DFT results

amorphous 35.1Ta₂O₅-64.9HfO₂ (mol%) by r2SCAN+rVV10 (remark: a learned potential made the glass) -> harmonic phonon specific heat at 500 K 0.333 J/(g K), harmonic phonon specific heat at 600 K 0.345 J/(g K)
amorphous 64.9ZrO₂-27HfO₂-8.1Al₂O₃ (mol%) by r2SCAN+rVV10 (remark: a learned potential made the glass) -> harmonic phonon specific heat at 100 K 0.153 J/(g K), harmonic phonon specific heat at 150 K 0.241 J/(g K), harmonic phonon specific heat at 200 K 0.312 J/(g K), harmonic phonon specific heat at 250 K 0.365 J/(g K), harmonic phonon specific heat at 300 K 0.404 J/(g K), harmonic phonon specific heat at 400 K 0.453 J/(g K)
amorphous Co₆₄Zr₁₇B₁₂Fe₇ by r²SCAN (remark: a learned potential made the glass) -> harmonic phonon specific heat at 100 K 0.223 J/(g K), harmonic phonon specific heat at 150 K 0.299 J/(g K), harmonic phonon specific heat at 200 K 0.342 J/(g K), harmonic phonon specific heat at 250 K 0.367 J/(g K), harmonic phonon specific heat at 300 K 0.382 J/(g K), harmonic phonon specific heat at 400 K 0.400 J/(g K)
amorphous 56.2In₂O₃-34.4SiO₂-9.4GeO₂ (mol%) by r2SCAN+rVV10 (remark: a learned potential made the glass) -> harmonic phonon specific heat at 500 K 0.484 J/(g K), harmonic phonon specific heat at 600 K 0.502 J/(g K)
amorphous 35.2B₂O₃-50.7SiO₂-5.6Al₂O₃-8.5CaO (mol%) by r2SCAN+rVV10 (remark: a learned potential made the glass) -> harmonic phonon specific heat at 500 K 1.07 J/(g K), harmonic phonon specific heat at 600 K 1.15 J/(g K)
amorphous In₁₆As₇Se₇₇ by r2SCAN+rVV10 (remark: a learned potential made the glass) -> harmonic phonon specific heat at 100 K 0.218 J/(g K), harmonic phonon specific heat at 150 K 0.253 J/(g K), harmonic phonon specific heat at 200 K 0.270 J/(g K), harmonic phonon specific heat at 250 K 0.278 J/(g K), harmonic phonon specific heat at 300 K 0.283 J/(g K), harmonic phonon specific heat at 400 K 0.289 J/(g K)
amorphous Sb₃₄Te₆₆ by r2SCAN+rVV10 (remark: a learned potential made the glass) -> harmonic phonon specific heat at 500 K 0.197 J/(g K), harmonic phonon specific heat at 600 K 0.198 J/(g K)
amorphous 9.2Na₂O–10.9K₂O–12.3BaO–8.1Al₂O₃–2.4SiO₂–57.2P₂O₅ (mol%) by r2SCAN+rVV10 (remark: a learned potential made the glass) -> harmonic phonon specific heat at 500 K 0.850 J/(g K), harmonic phonon specific heat at 600 K 0.899 J/(g K)